Calculations on Ca4MgPb3 in I4/mcm with r²SCAN yield a magnetic moment of 0.00 μB/formula unit.

With r²SCAN, we obtain for CaPd₂Cu₃ in P6/mmm a magnetic moment of 0.00 μB/formula unit.

With r²SCAN+D4, we obtain for P₂SeSBr₄ in P1 a magnetic moment of 0.00 μB/formula unit.

With LAK, we obtain for D03 Fe₃Ga a magnetic moment of 8.39 μB/formula unit.

With GGA-PBE, we obtain for Ce₂FeAlO₆ in P4/mmm (remark: another spin order may be lower) a magnetic moment of 3.43 μB/formula unit.

Calculations on ScZrW₃C₅ in P3m1 with r²SCAN yield a magnetic moment of 0.00 μB/formula unit.

Calculations on SrPb₃Cu₂O₆ in C2 with GGA-PBEsol yield a magnetic moment of 0.02 μB/formula unit.

Calculations on LiMo4O8 in P2 with r²SCAN+U yield a magnetic moment of 1.00 μB/formula unit.

Calculations on Fe2V2O7 in C2/m with r²SCAN yield a magnetic moment of 8.00 μB/formula unit.

Calculations on chalcopyrite AgInS₂ in I4̄2d with r²SCAN+rVV10 yield a magnetic moment of 0.00 μB/formula unit.

With r²SCAN, we obtain for CaAu₂GaAs in I4mm a magnetic moment of 0.00 μB/formula unit.

With GGA-PBE, we obtain for Ti₅Si₃ in P6₃/mcm a magnetic moment of 0.00 μB/formula unit.

Calculations on B20 CoGe in P213 with GGA-PBE yield a magnetic moment of 0.00 μB/formula unit.

With r²SCAN+rVV10, we obtain for NbBO₄ in I4₁/amd a magnetic moment of 0.00 μB/formula unit.

Calculations on NaBiF₆ in R3̄ with r²SCAN+rVV10 yield a magnetic moment of 0.00 μB/formula unit.

Calculations on Y2MgRh in Fm-3m with r²SCAN yield a magnetic moment of 0.00 μB/formula unit.

With GGA-PBEsol, we obtain for Li₃ZnScS₄ in Pm a magnetic moment of 0.00 μB/formula unit.

With r²SCAN+rVV10, we obtain for NaTa₃N₄ in P3̄m1 a magnetic moment of 0.00 μB/formula unit.

Calculations on Sr₁₃Co₂Al₁₂ in C2/m with GGA-PBE (remark: another spin order may be lower) yield a magnetic moment of 1.40 μB/formula unit.

With HSE06, we obtain for TlGaTe₂ in I4/mcm a magnetic moment of 0.00 μB/formula unit.

With HSEsol, we obtain for CaSnO₃ in R3̄ a magnetic moment of 0.00 μB/formula unit.

With r²SCAN+U, we obtain for MnFe₆In₃GaTiO₁₈ in Pnn2 a magnetic moment of 5.00 μB/formula unit.

Calculations on YbHg₂ in P6/mmm with r²SCAN yield a magnetic moment of 0.00 μB/formula unit.

Calculations on perovskite KMgF₃ in Pm3̄m with LDA yield a magnetic moment of 0.00 μB/formula unit.

With r²SCAN, we obtain for La₂Zr₂As₂O₃ in I4/mmm a magnetic moment of 0.00 μB/formula unit.

With r²SCAN, we obtain for ZrMn₂Ga₂ in I4/mmm a magnetic moment of 0.00 μB/formula unit.

Calculations on K₃Lu₃Pt₂S₁₀ in Cm with r²SCAN+rVV10 yield a magnetic moment of 0.00 μB/formula unit.

With r²SCAN+rVV10, we obtain for SCl₂ in P2₁ a magnetic moment of 0.00 μB/formula unit.

Calculations on RbCON in R-3c with r²SCAN yield a magnetic moment of 0.00 μB/formula unit.

Calculations on Ta₅NbCN₂ in Cm with r²SCAN yield a magnetic moment of 0.00 μB/formula unit.

With r²SCAN, we obtain for GdAgTe₂ in P4̄2₁m a magnetic moment of 0.00 μB/formula unit.

Calculations on Pt₅In₂Al in Pbam with r²SCAN yield a magnetic moment of 0.00 μB/formula unit.